First-principles data

We ran r2SCAN on PrTm₃S₆ (space group No. 11) and found that its elastic constant (C44) is 42.6 GPa, its elastic constant (C55) is 39.4 GPa, its elastic constant (C66) is 29.7 GPa, its elastic constant (C15) is 1.1 GPa, its elastic constant (C25) is -1.0 GPa and its elastic constant (C35) is -10.0 GPa.